Calculated properties

## LSO (LSO), (001) surface, Lu termination above O and O, from the bulk band edges
HSE06 hybrid DFT results
surface ionization energy: 6.82 eV

## K3NdV2O8 (space group P2_1/m), (001) surface, O (out of KVO2) termination above KVO (out of KVO2) and 2 O, from the bulk band edges
HSE06 hybrid DFT results
remark: 4f levels left out
surface ionization energy: 8.01 eV

## La3AgGeS7 (space group P6_3), (10-10) surface, half a layer of Ag termination above S, from the bulk band edges
r2SCAN meta-GGA results
surface ionization energy: 5.10 eV

## PtTe, (101) film, about 14 Å thick, with Se for the outermost Te
vdW-DF-cx results
ionization energy: 5.22 eV

## Cu2GaBSe4 (space group I-4), (101) surface, Se termination above B, Se and Ga, from the bulk band edges
r2SCAN meta-GGA results
surface ionization energy: 5.30 eV

## Gd3Y13O24 (space group C2), (001) surface, Gd3YO6 termination above YO2, from the bulk band edges
HSE06 hybrid DFT results
surface ionization energy: 5.57 eV

## KScO2 (space group R-3m), (10-11) surface, half a layer of K termination above O, from the bulk band edges
HSE06 hybrid DFT results
surface ionization energy: 3.82 eV

## Zn3BeS4 (space group I-42m), (110) surface, ZnBeS2 termination above S, from the bulk band edges
HSE06 hybrid DFT results
surface ionization energy: 6.91 eV